Computed values

Compound; Symmetry; Theory; Elastic constant (C11) [GPa]; Elastic constant (C12) [GPa]; Elastic constant (C13) [GPa]; Elastic constant (C33) [GPa]; Elastic constant (C44) [GPa]; Elastic constant (C66) [GPa]
Ca2InSn2; P4/mbm; r²SCAN; 63.7; 46.6; 18.9; 86.5; 28.7; 25.7